Calculated properties

[DFT-r2SCAN] CaAlCrO4 in P-1, no. 2: net magnetic moment μ = 0.0 μ_B/atom
[r²SCAN+rVV10] C3H6N8Na2O4 in P-1, no. 2: hydrogen 1s occupation number per atom = 0.4, centroid of the occupied H 1s PDOS (E_VBM = 0) = -6.21 eV
[r²SCAN+U] AgCo(SO4)2 in C2/m, no. 12: shortest S–O bond length = 1.45 Å, shortest Co–O bond length = 2.04 Å, shortest Ag–O bond length = 2.12 Å
[r²SCAN+rVV10] Bi2O2ICl in Pmma, no. 51, temperature: 300: maximum over directions of the lattice thermal conductivity (LTC) at 300 K using r²SCAN with a dispersion correction = 4.0 W m-1 K-1, isotopically pure average lattice thermal conductivity at 300 K (r2SCAN, BTE) = 2.77 W m-1 K-1, relative weight of four-phonon processes in the scattering of heat-conducting phonons at 300 K (r2SCAN Boltzmann transport) = 9.0 %, Λ at κ_cum/κ_L = 0.5 (r2SCAN phonon BTE, 300 K) = 26.9 nm, κ_L along a at 300 K (BTE, r2SCAN) = 4.02 W m-1 K-1, r2SCAN lattice thermal conductivity κ_L in the b direction at 300 K from the phonon Boltzmann equation = 3.85 W m-1 K-1
[DFT-r2SCAN] HfFeGe2 in P4/nmm, no. 129: germanium 4p occupation number per atom = 2.9, centre of gravity of the occupied Ge 4p states with respect to the Fermi energy = -3.35 eV
[DFT-PBEsol] SrCdO2 in Pnma, no. 62: min. optical phonon freq. at Γ (imag. as negative) = 60.07 1/cm
[r²SCAN+rVV10] a-Ge-Zr-Hf-O (cation ratio Ge:Zr:Hf = 40:40:20) (remark: a learned potential made the glass): mass density ρ_m = 5.74 g/cm³
[r²SCAN+U] PaNpVO6 in P-31c, no. 163: E_hull = 115 meV atom⁻¹, crystallographic density D_x = 8.25 g/cm³
[r²SCAN+U] Zn2CoF6 in R3, no. 146: elastic modulus c15 = 0.4 GPa
[r²SCAN+SOC] TaPt2Ni in I-4m2, no. 119: DOS within ~0.2 eV of E_F = 0.370 states/eV per atom, average v_F = 4.854 10⁵ m/s
[DFT-r2SCAN] Sb5O6(PO4) in P212121 (remark: without LO-TO splitting): highest optical phonon frequency at Γ = 1055 1/cm
[DFT-HSE06] MnRuO4 in I4_1md, no. 109: maximum absolute site-projected moment within Mn spheres = 2.76 μ_B, maximum absolute site-projected moment within Ru spheres = 1.12 μ_B
[r²SCAN+rVV10 with HSE06 band edges] 1L-SnSe on a Sb(01-12) electrode (remark: this method failed a lab check: a barrier's change between two contacts, against spectra): n-SBH = 0.849 eV, p-SBH = 0.696 eV
[DFT-r2SCAN] Sc3CoC4 in Immm, no. 71: bare plasma frequency ω_pl = 2.32 eV, v_F,rms = 2.92 ×10⁵ m/s, ρ_0λ product = 29.7 ×10⁻¹⁶ Ω m², min. plasma freq. = 1.31 eV, ω_p,max = 2.71 eV, resistivity–mean free path product along the best axis = 19.4 ×10⁻¹⁶ Ω m²
[Meep, on r²SCAN] NaSc3Se4 in R-3m: wire-grid PER at 365 nm = 12.8 dB, wire grid polarizer transmission (365 nm) = 74 %
[r²SCAN+rVV10] CsNaAg2I4 in I222, no. 23: calculated direct gap E_g^dir = 3.24 eV, calculated fundamental gap including spin–orbit effects = 2.41 eV